1. InZn<sub>2</sub>LaMg in No. 119, neutral La on the In site (LaIn), periodic cell with 25 atoms: hybrid DFT (HSE06) average DOS within approximately ±0.4 eV of the Fermi level 0.409 states/eV per atom
2. Ni<sub>2</sub>PdIrSi<sub>2</sub> in No. 99, neutral Pd on the Ni site (PdNi), periodic cell with 24 atoms: DFT (r2SCAN) average DOS within approximately ±0.4 eV of the Fermi level 0.361 states/eV per atom
3. AlAgAu<sub>14</sub> in No. 123: v2-sregTM average DOS within approximately ±0.4 eV of the Fermi level 0.298 states/eV per atom
4. Al<sub>7</sub>Cu<sub>6</sub>Co in No. 10, under biaxial strain of -1.5% in the (001) plane: DFT-PBEsol (remark: doubtful: the k-mesh, or the interpolation on it, may be too coarse) average DOS within approximately ±0.4 eV of the Fermi level 0.253 states/eV per atom
5. GaAu<sub>2</sub>Sr<sub>5</sub> in No. 69, neutral missing Ga atom (VGa), periodic cell with 32 atoms: hybrid DFT (HSE06) average DOS within approximately ±0.4 eV of the Fermi level 0.635 states/eV per atom
6. AsP in No. 11, As-site Sb (SbAs), 1 of 16 replaced: rVV10 average DOS within approximately ±0.4 eV of the Fermi level 0.185 states/eV per atom
7. Ni<sub>5</sub>Ir<sub>5</sub>La<sub>2</sub> in No. 47, Ir-site Ag (AgIr) (next to 4 Ir and 4 Ni), 10% Ag doping: DFT (r2SCAN) average DOS within approximately ±0.4 eV of the Fermi level 0.904 states/eV per atom
8. AgV<sub>6</sub>Se<sub>8</sub> in No. 148: hybrid DFT (HSE06) average DOS within approximately ±0.4 eV of the Fermi level 0.372 states/eV per atom
9. Mo<sub>3</sub>TiSe<sub>7</sub>Te in No. 156: rev-vdW-DF2 average DOS within approximately ±0.4 eV of the Fermi level 0.235 states/eV per atom
10. MoWSi<sub>3</sub>C<sub>5</sub> in No. 160, C-site P (PC) (next to 1 Mo and 3 Si), 1 of 20 replaced: r2SCAN+SOC (remark: doubtful: the average over energy may be far from the value at the Fermi level itself, and can even change the other way) average DOS within approximately ±0.4 eV of the Fermi level 0.351 states/eV per atom
11. SnY<sub>4</sub>PTe<sub>2</sub> in No. 10, neutral missing Sn atom (VSn), periodic cell with 32 atoms: DFT-PBEsol average DOS within approximately ±0.4 eV of the Fermi level 0.388 states/eV per atom
12. AuAg<sub>2</sub>Y<sub>2</sub>Ca in No. 107: DFT (LDA) average DOS within approximately ±0.4 eV of the Fermi level 0.698 states/eV per atom
13. InPt<sub>7</sub> in No. 225: DFT (r2SCAN) average DOS within approximately ±0.4 eV of the Fermi level 0.974 states/eV per atom
14. ordered Ba<sub>0.5</sub>Ca<sub>0.5</sub>NiSi in No. 99: rSCAN average DOS within approximately ±0.4 eV of the Fermi level 0.675 states/eV per atom
15. GdLuTi4Ir4 in P4/mmm, 1 + 1 superlattice: hybrid DFT (HSE06) average DOS within approximately ±0.4 eV of the Fermi level 0.576 states/eV per atom, DOS spin polarization near E<sub>F</sub> 2.18 %, largest single-site spin moment (m<sub>max</sub>) 7.370 μB
16. AlZr<sub>4</sub>C<sub>2</sub>Sb in No. 187, neutral Al on the Zr site (AlZr) (site 2 of 2), periodic cell with 32 atoms: HISS average DOS within approximately ±0.4 eV of the Fermi level 0.329 states/eV per atom
17. Ba2CuO3 in Immm, La substituting for Ba, 1 in 10: r2SCAN+SOC (remark: doubtful: the average over energy may be far from the value at the Fermi level itself, and can even change the other way) average DOS within approximately ±0.4 eV of the Fermi level 0.159 states/eV per atom
18. ordered Pt<sub>2</sub>Pd<sub>2</sub>Mg<sub>0.5</sub>Cd<sub>0.5</sub> in No. 12: DFT-PBEsol (remark: doubtful: it relaxed to a cell whose proportions differ from the given one's by over 8%) average DOS within approximately ±0.4 eV of the Fermi level 1.013 states/eV per atom, Voigt–Reuss–Hill shear modulus 67.06 GPa, VRH Young's modulus 180.8 GPa, ω<sub>max</sub>(Γ) of the simulation cell 306.9 1/cm, Voigt-Reuss-Hill Poisson ratio ν<sub>VRH</sub> 0.348, longitudinal wave velocity of the polycrystalline aggregate 4.429 km/s
19. ordered Sn<sub>0.5</sub>Si<sub>2.5</sub>C in No. 111: hybrid DFT (HSE06) average DOS within approximately ±0.4 eV of the Fermi level 0.295 states/eV per atom
20. AlNiS<sub>2</sub> in No. 122, neutral Li at an interstitial site (Li<sub>i</sub>), periodic cell with 32 atoms: DFT-PBEsol average DOS within approximately ±0.4 eV of the Fermi level 0.571 states/eV per atom, DOS spin polarization near E<sub>F</sub> -41.89 %, total spin magnetic moment of the cell 6.345 μB, largest single-site spin moment (m<sub>max</sub>) 0.730 μB
21. CaPdAl4 in Cmcm: DFT-PBEsol average DOS within approximately ±0.4 eV of the Fermi level 0.328 states/eV per atom
22. CuSrSb in No. 194, Sr-site Lu (LuSr), 12.5% Lu doping: DFT-PBEsol average DOS within approximately ±0.4 eV of the Fermi level 0.359 states/eV per atom
23. BiSc<sub>2</sub>Y<sub>2</sub>Te<sub>3</sub> in No. 65: LDA (VWN) average DOS within approximately ±0.4 eV of the Fermi level 0.691 states/eV per atom
24. In<sub>2</sub>Au<sub>5</sub> in No. 15: DFT-PBEsol average DOS within approximately ±0.4 eV of the Fermi level 0.284 states/eV per atom
25. Sr5InGe2 in Fmmm, neutral Ge-on-In antisite, 32-atom cell: DFT-PBEsol average DOS within approximately ±0.4 eV of the Fermi level 0.723 states/eV per atom
26. ordered Ta<sub>0.25</sub>Nb<sub>0.75</sub>Al<sub>3</sub> in No. 10, Al-site Ga (GaAl) (site 1 of 6), 1 of 24 replaced: DFT (LDA) average DOS within approximately ±0.4 eV of the Fermi level 0.177 states/eV per atom
27. TaZr<sub>3</sub>Y<sub>3</sub>N<sub>8</sub> in No. 166, neutral missing Zr atom (VZr), periodic cell with 30 atoms: DFT-PBEsol average DOS within approximately ±0.4 eV of the Fermi level 0.148 states/eV per atom
28. Pt<sub>5</sub>SrSb in No. 2, neutral missing Sb atom (VSb), periodic cell with 42 atoms: hybrid DFT (HSE06) average DOS within approximately ±0.4 eV of the Fermi level 0.517 states/eV per atom
29. Ru<sub>5</sub>Mn<sub>3</sub>Ta<sub>4</sub>Hf<sub>4</sub> in No. 215: DFT-PBEsol average DOS within approximately ±0.4 eV of the Fermi level 0.482 states/eV per atom, ω<sub>max</sub>(Γ) of the simulation cell 248.1 1/cm, alloy formation enthalpy from the Fm-3m parent compounds HfTaMn<sub>2</sub> and HfTaRu<sub>2</sub> -46.66 meV/atom
30. CoHfGe<sub>2</sub> in No. 129, Hf-site W (WHf), 1 of 8 replaced: DFT-PBEsol average DOS within approximately ±0.4 eV of the Fermi level 0.555 states/eV per atom
31. Hf4Nb2Al3C3 in C2/c: DFT (r2SCAN) average DOS within approximately ±0.4 eV of the Fermi level 0.332 states/eV per atom
32. W<sub>3</sub>TaS<sub>8</sub> in No. 44, neutral missing W atom (VW) (site 2 of 2), periodic cell with 24 atoms: BEEF-vdW average DOS within approximately ±0.4 eV of the Fermi level 0.235 states/eV per atom